Compound; Symmetry; Method; Result
tetragonal tantalum nickel silicide (TaNi2Si2); I4/mmm, #139; DFT (r2SCAN); "unit cell volume 126.5 Å³; number of formula units Z 2"
tetragonal Na2HF; P4/mmm, #123; SevenNet-l3i5+D3(BJ) (machine-learned potential); "volume of the conventional unit cell (4 atoms) 50.41 Å³; volume per atom 12.60 Å³"
orthorhombic rubidium sodium arsenide (RbNa2As); Pmmn, #59; hybrid DFT (HSE06); cell volume (8 atoms) 254.5 Å³
rhombohedral ordered In0.6Ga0.4N; R3m, #160; hybrid DFT (HSE06); cell volume V (hexagonal axes, 30 atoms) 414.3 Å³
rock-salt YSe; Fm-3m, #225; DFT (PBE); unit-cell volume (8 atoms) 192.1 Å³
In6Ga6P9SbAs2; Pm; PET-OMat-S (machine-learned potential); conventional cell volume (24 atoms) 594.2 Å³
monoclinic ordered Al0.25In0.75P0.75Sb0.25; Pm, #6; r²SCAN+SOC; "unit cell volume (8 atoms) 210.8 Å³; volume per atom 26.36 Å³"
trigonal MgRaSbH; P3m1, #156; DFT (r2SCAN); "unit cell volume (Z = 1) 109.7 Å³; volume per atom 27.41 Å³"
rhombohedral barium lanthanum iron oxide (Ba3LaFe4O12); R-3, #148; DFT (r2SCAN); unit cell volume (hexagonal axes, Z = 3) 732.6 Å³
LaRe2Si2; I4/mmm; DFT (r2SCAN); "volume of the conventional unit cell 182.9 Å³; number of atoms in the cell 10; volume per atom 18.29 Å³"
tetragonal Mn-Pt-Ag compound Mn2Pt9Ag; P4/mmm, #123; DFT (r2SCAN); "volume of the unit cell 182.3 Å³; number of formula units Z 1"
cubic zirconium copper oxide (Zr3Cu3O); Fd-3m, #227; DFT (r2SCAN); "cell volume V (112 atoms) 1656 Å³; volume per atom 14.79 Å³"
YZrB4; P6/mmm; DFT-LDA; unit cell volume (Z = 1) 63.69 Å³
Zr3Pt; Cmcm; N12; "volume of the unit cell 332.3 Å³; number of formula units Z 4"
hexagonal sodium lithium phosphide (Na2LiP); P6_3/mmc, #194; DFT (r2SCAN); "unit cell volume 158.9 Å³; number of atoms in the cell 8"
rhombohedral tantalum vanadium carbide (TaV2C2); R-3m, #166; DFT (PBEsol); unit cell volume (hexagonal axes, 15 atoms) 163.2 Å³